First-principles data

Q: What does r2SCAN meta-GGA give for Zr5Ge2 in C2/c?
A: The cell volume (28 atoms) is 590.8 Å³ and the volume per atom is 21.10 Å³.

Task: estimate the SevenNet-0 (machine-learned potential) result for monoclinic AlGa$_{2}$In$_{3}$Sb$_{6}$ in Pm, No. 6.
Answer: cell volume (Z = 1) 399.1 Å³ and volume per atom 33.26 Å³